Calculated properties

Task: estimate the r²SCAN result for the (110) surface of Ba3Ta5O15 (space group P4/mbm) (ending in half a plane of Ba over O).
Answer: displacement of surface barium atoms away from the middle of the slab 0.04 Å

Task: estimate the r²SCAN result for HfO5Te (0 0 1) (space group C2/c) (outermost layer a half-occupied layer of Te, subsurface O).
Answer: displacement of surface tellurium atoms away from the middle of the slab 0.03 Å

Task: estimate the r²SCAN result for MnPd2 (0 1 3) (space group Pnma) (outermost layer MnPd2, subsurface MnPd2).
Answer: displacement of surface palladium atoms away from the middle of the slab -0.03 Å and displacement of surface manganese atoms away from the middle of the slab -0.06 Å

Task: estimate the r2SCAN+U result for the (101) surface of PbCrO(BO3) (space group Pnma) (ending in O over B, Pb, 2 O, Pb and O).
Answer: displacement of surface oxygen atoms away from the middle of the slab -1.03 Å

Task: estimate the r²SCAN result for orthorhombic CuS (0 1 0) (outermost layer Cu, subsurface S, 2 Cu and 4 S).
Answer: displacement of surface copper atoms away from the middle of the slab -1.44 Å

Task: estimate the r²SCAN result for AlLa2Zn (1 0 0) (space group P4/mmm) (outermost layer a half-occupied layer of ZnAl, subsurface 2 La).
Answer: displacement of surface zinc atoms away from the middle of the slab -0.08 Å and displacement of surface aluminum atoms away from the middle of the slab -0.43 Å

Task: estimate the r²SCAN result for N3Sc4 (0001) (space group R-3m) (outermost layer Sc, subsurface N).
Answer: displacement of surface scandium atoms away from the middle of the slab 0.01 Å

Task: estimate the r²SCAN result for Ga4MgO7 (3 1 -1) (space group C2/c) (outermost layer 2 O, subsurface Ga2O).
Answer: displacement of surface oxygen atoms away from the middle of the slab 0.02 Å

Task: estimate the r²SCAN result for HfPSbZr (10-10) (space group P63mc) (outermost layer Sb (out of HfZrSb), subsurface HfZr (out of HfZrSb) and 2 P).
Answer: displacement of surface antimony atoms away from the middle of the slab 0.12 Å

Q: What does r2SCAN+rVV10 give for Cl9Nd7S6 (1 0 0) (space group P2/c) (outermost layer a half-occupied layer of Cl, subsurface Cl and Nd)?
A: The displacement of surface chlorine atoms away from the middle of the slab is -0.08 Å.

Q: What does r2SCAN+U+rVV10 give for NiO8Re2 (0 0 1) (space group C2/m) (outermost layer O, subsurface Re)?
A: The displacement of surface oxygen atoms away from the middle of the slab is -0.05 Å.

Task: estimate the r²SCAN result for SiV2 (0 0 1) (space group Pnma) (outermost layer V, subsurface Si).
Answer: displacement of surface vanadium atoms away from the middle of the slab -0.42 Å

Task: estimate the r²SCAN result for the (11-20) surface of Ca2YSbO6 (space group R-3) (ending in O over O and O).
Answer: displacement of surface oxygen atoms away from the middle of the slab -0.45 Å

Q: What does r²SCAN give for Ge3NdNi (1 3 1) (space group Cmmm) (outermost layer NiGe3, subsurface 2 Nd)?
A: The displacement of surface nickel atoms away from the middle of the slab is -0.43 Å.

Task: estimate the r2SCAN+U result for double perovskite La2MnNiO6 (1 1 1) (space group P21/c) (outermost layer 2 O, subsurface 2 O and O).
Answer: displacement of surface oxygen atoms away from the middle of the slab -0.25 Å

Task: estimate the r²SCAN result for B6O18RhSr6Y (31-42) (space group R-3) (outermost layer Sr (out of Sr2BO), subsurface O, a half-occupied layer of O, a half-occupied layer of O, SrBO (out of Sr2BO) and SrB2O3).
Answer: displacement of surface strontium atoms away from the middle of the slab -0.27 Å